DFT results

Q: What does r²SCAN give for rhombohedral Ti4CN3 (R-3m, rhombohedral)?
A: The majority-minus-minority spin polarisation of the current is 0.00 %, the smallest unscreened plasma frequency for any polarisation direction is 5.52 eV, the maximum plasma frequency over all directions is 6.44 eV, the resistivity scaling figure of merit ρ_0 × λ is 8.5 10⁻¹⁶ Ω m², the resistivity–mean free path product along the most favorable axis is 7.9 10⁻¹⁶ Ω m² and the resistivity scaling figure of merit ρ_0 × λ (worst axis) is 10.2 10⁻¹⁶ Ω m².

Q: What does r²SCAN give for hexagonal CrP (P-6m2, hexagonal)?
A: The majority-minus-minority spin polarisation of the current is 0.00 %, the smallest unscreened plasma frequency for any polarisation direction is 4.25 eV, the maximum plasma frequency over all directions is 4.58 eV, the resistivity scaling figure of merit ρ_0 × λ is 11.6 10⁻¹⁶ Ω m², the resistivity–mean free path product along the most favorable axis is 10.9 10⁻¹⁶ Ω m² and the resistivity scaling figure of merit ρ_0 × λ (worst axis) is 12.0 10⁻¹⁶ Ω m².